Simulation summary

When Bi3Se4Br (C2/m) is calculated with r2SCAN+rVV10 shifted to the HSE06 gap, the zero-frequency electronic refractive index is 3.44, the electronic contribution to the dielectric constant is 11.8, the n(589 nm) is 4.32, the long-wavelength refractive-index anisotropy is 0.407, the Δn at 589 nm is 0.904 and the lowest photon energy with direct absorption coefficient α_dir ≥ 1 μm⁻¹ is 1.75 eV. We ran DFT-r2SCAN on Ca2HfRuO6 (P21/c) and found that its logarithmic volume derivative of the magnetic moment is 0.06 and its bulk modulus (K) is 180 GPa.